Simulation summary

Formula	Space group	Method	Result
Sc$_2$GeSnO$_6$	R3	DFT-PBE	conventional cell volume (hexagonal axes) 384.4 Å³; number of formula units Z 3; volume per atom 12.81 Å³
Mo$_2$W$_2$Ta	I4/mmm	DFT-PBE	conventional cell volume (10 atoms) 163.8 Å³
IrRu$_2$TaTiGeSi	Cc	DFT (r2SCAN)	conventional cell volume 428.4 Å³; number of formula units Z 4
orthorhombic Sb$_2$Se$_3$	Pnma	PET-OMat-S+D3(BJ) (machine-learned potential)	conventional cell volume (20 atoms) 528.1 Å³; volume per atom 26.41 Å³
Si	-	DFT (r2SCAN)	conventional cell volume (8 atoms) 161.3 Å³
Co$_3$TiB$_2$	P6/mmm	DFT (r2SCAN)	conventional cell volume (6 atoms) 57.60 Å³; volume per atom 9.600 Å³
AgLa$_3$GeS$_7$	P6$_3$	DFT-PBEsol	conventional cell volume (24 atoms) 536.0 Å³
CrS	P63/mmc	DFT-PBEsol	conventional cell volume 53.21 Å³; number of formula units Z 2; volume per atom 13.30 Å³
Ir3InB	R-3m	MACE-MPA-0 (machine-learned potential)	conventional cell volume (hexagonal axes, Z = 6) 442.8 Å³
Sn2S3Se	P3m1	MACE-MPA-0+D3(BJ) (machine-learned potential)	conventional cell volume 139.7 Å³; number of atoms in the cell 6
Ho3Pt	Pnma	DFT (r2SCAN)	conventional cell volume 428.8 Å³; number of atoms in the cell 16
TiGe	P-6m2	hybrid DFT (HSE06)	conventional cell volume (Z = 4) 173.3 Å³; volume per atom 21.67 Å³
In$_2$STe$_2$	I4$_1$md	hybrid DFT (HSE06)	conventional cell volume (Z = 4) 825.3 Å³; volume per atom 41.27 Å³
TmFe6Ge4Si2	Cmcm, #63	DFT-PBE	conventional cell volume (52 atoms) 699.9 Å³; volume per atom 13.46 Å³
CrMgO$_4$	Cmcm	SCAN	conventional cell volume 286.0 Å³; number of atoms in the cell 24; volume per atom 11.92 Å³
NiSi$_{64}$	R-3m	DFT (r2SCAN)	conventional cell volume (hexagonal axes) 3888 Å³; number of formula units Z 3
TiGa$_5$O$_4$	C2/m	DFT (r2SCAN)	conventional cell volume (160 atoms) 2314 Å³
In2Ga3AlSb6	P3m1	SevenNet-0+D3(BJ) (machine-learned potential)	conventional cell volume 370.1 Å³; number of atoms in the cell 12
Cd5ZnSSe5	P3m1	hybrid DFT (HSE06)	conventional cell volume (12 atoms) 329.8 Å³
Ni$_3$Pu	R-3m	DFT-PBEsol	conventional cell volume (hexagonal axes) 488.2 Å³; number of formula units Z 9
TiIn	Pmma	DFT (r2SCAN)	conventional cell volume (4 atoms) 76.49 Å³
ZnCaSi	Cmcm	hybrid DFT (HSE06)	conventional cell volume 256.5 Å³; number of formula units Z 4; volume per atom 21.37 Å³
SnZrS$_4$	P2/m	optB88-vdW	conventional cell volume (Z = 1) 139.8 Å³
Au$_5$Sr$_2$Si$_3$	Ibam	DFT (r2SCAN)	conventional cell volume 826.8 Å³; number of formula units Z 4
AlRu	P3m1	DFT-PBEsol	conventional cell volume (4 atoms) 56.57 Å³
In$_2$PSb	Pmc2$_1$	hybrid DFT (HSE06)	conventional cell volume 240.4 Å³; number of formula units Z 2
VBSeS$_3$	P-1	r2SCAN+rVV10	conventional cell volume (24 atoms) 441.8 Å³
cubic HgTe	F-43m	Stillinger-Weber (force field)	conventional cell volume (8 atoms) 269.6 Å³
La2TeS	R-3m	hybrid DFT (HSE06)	conventional cell volume (hexagonal axes, 12 atoms) 351.2 Å³; volume per atom 29.27 Å³
ScIrAg6	Fm-3m	DFT (r2SCAN)	conventional cell volume (32 atoms) 548.6 Å³
In4AlGaN6	Cm	SevenNet-l3i5 (machine-learned potential)	conventional cell volume (24 atoms) 343.3 Å³; volume per atom 14.31 Å³
SnHfS$_3$Se	P3m1	rev-vdW-DF2	conventional cell volume 140.0 Å³; number of formula units Z 1; volume per atom 23.33 Å³